Calculated properties

tetragonal intermetallic Y4Ni3Bi8 (space group No. 115)
functional: r2SCAN+rVV10
ε″ (interband, 0.5 eV): 101
ε″ (interband, 0.75 eV): 47
ε″ (interband, 1 eV): 29
ε″ (interband, 1.25 eV): 18
ε″ (interband, 1.5 eV): 11
ε″ (interband, 2 eV): 11

hexagonal Pd6Si2B (space group No. 189)
functional: r2SCAN
ε″ (interband, 3 eV): 13
ε″ (interband, 5 eV): 7.2

Ti2Co2Au (space group P4/mbm)
functional: r2SCAN
ε″ (interband, 3 eV): 24
ε″ (interband, 5 eV): 7.5

rhombohedral Ti5C4N (space group No. 166)
functional: r2SCAN
ε″ (interband, 3 eV): 15
ε″ (interband, 5 eV): 11

monoclinic ordered PdSn0.75Si0.25 (space group No. 6)
functional: r2SCAN
ε″ (interband, 3 eV): 14
ε″ (interband, 5 eV): 7.7

tetragonal Rh2LaGeSi (space group No. 107)
functional: r2SCAN
ε″ (interband, 3 eV): 13
ε″ (interband, 5 eV): 9.1

rhombohedral intermetallic LaPd2Zn (space group No. 166)
functional: r2SCAN
ε″ (interband, 3 eV): 11
ε″ (interband, 5 eV): 6.2

tetragonal intermetallic Zr6PtZn (space group No. 139)
functional: r2SCAN
ε″ (interband, 0.5 eV): 100
ε″ (interband, 0.75 eV): 62
ε″ (interband, 1 eV): 54
ε″ (interband, 1.25 eV): 42
ε″ (interband, 1.5 eV): 36
ε″ (interband, 2 eV): 24

orthorhombic Mg2IrB6 (magnesium iridium boride) (space group No. 55)
functional: r2SCAN
ε″ (interband, 3 eV): 10
ε″ (interband, 5 eV): 10

tetragonal CaYSb (calcium yttrium antimonide) (space group No. 139)
functional: r2SCAN+rVV10
ε″ (interband, 0.5 eV): 15
ε″ (interband, 0.75 eV): 12
ε″ (interband, 1 eV): 14
ε″ (interband, 1.25 eV): 12
ε″ (interband, 1.5 eV): 9.0
ε″ (interband, 2 eV): 5.6

orthorhombic intermetallic Ba4Au2In (space group No. 65)
functional: r2SCAN
ε″ (interband, 3 eV): 4.5
ε″ (interband, 5 eV): 3.9

tetragonal intermetallic LiEu2 (space group No. 139)
functional: r2SCAN
ε″ (interband, 0.5 eV): 30
ε″ (interband, 0.75 eV): 29
ε″ (interband, 1 eV): 24
ε″ (interband, 1.25 eV): 18
ε″ (interband, 1.5 eV): 20
ε″ (interband, 2 eV): 14

monoclinic intermetallic Y3Cu4In7 (space group No. 12)
functional: r2SCAN
ε″ (interband, 3 eV): 16
ε″ (interband, 5 eV): 7.3

tetragonal LaNi4Sb2 (lanthanum nickel antimonide) (space group No. 136)
functional: r2SCAN
ε″ (interband, 0.5 eV): 69
ε″ (interband, 0.75 eV): 42
ε″ (interband, 1 eV): 24
ε″ (interband, 1.25 eV): 21
ε″ (interband, 1.5 eV): 20
ε″ (interband, 2 eV): 16

orthorhombic intermetallic Sr3IrCu (space group No. 59)
functional: r2SCAN
ε″ (interband, 3 eV): 9.7
ε″ (interband, 5 eV): 3.0

LiNi3Si (space group Cmcm)
functional: r2SCAN
ε″ (interband, 3 eV): 9.3
ε″ (interband, 5 eV): 6.3

LuNiGa4 (space group Cmcm)
functional: r2SCAN
ε″ (interband, 3 eV): 18
ε″ (interband, 5 eV): 7.9

MgAgAl (space group Pnma)
functional: r2SCAN
ε″ (interband, 3 eV): 14
ε″ (interband, 5 eV): 2.2

Y5CSe4 (space group I4/mmm)
functional: r2SCAN
ε″ (interband, 0.5 eV): 27
ε″ (interband, 0.75 eV): 16
ε″ (interband, 1 eV): 8.0
ε″ (interband, 1.25 eV): 3.8
ε″ (interband, 1.5 eV): 2.5
ε″ (interband, 2 eV): 4.0

Sc5TiAs6 (space group C2/m)
functional: r2SCAN
ε″ (interband, 0.5 eV): 10
ε″ (interband, 0.75 eV): 10
ε″ (interband, 1 eV): 11
ε″ (interband, 1.25 eV): 12
ε″ (interband, 1.5 eV): 12
ε″ (interband, 2 eV): 15

tetragonal intermetallic CaMgSn6 (space group No. 123)
functional: r2SCAN
ε″ (interband, 3 eV): 8.7
ε″ (interband, 5 eV): 3.2

orthorhombic CaRu4Si2 (calcium ruthenium silicide) (space group No. 65)
functional: r2SCAN
ε″ (interband, 0.5 eV): 14
ε″ (interband, 0.75 eV): 30
ε″ (interband, 1 eV): 33
ε″ (interband, 1.25 eV): 34
ε″ (interband, 1.5 eV): 34
ε″ (interband, 2 eV): 34

orthorhombic Ni3Cu2Ge (nickel copper germanide) (space group No. 65)
functional: r2SCAN
ε″ (interband, 0.5 eV): 65
ε″ (interband, 0.75 eV): 41
ε″ (interband, 1 eV): 33
ε″ (interband, 1.25 eV): 32
ε″ (interband, 1.5 eV): 28
ε″ (interband, 2 eV): 20

orthorhombic intermetallic NbVMn2 (space group No. 51)
functional: r2SCAN
ε″ (interband, 0.5 eV): 57
ε″ (interband, 0.75 eV): 38
ε″ (interband, 1 eV): 29
ε″ (interband, 1.25 eV): 22
ε″ (interband, 1.5 eV): 19
ε″ (interband, 2 eV): 19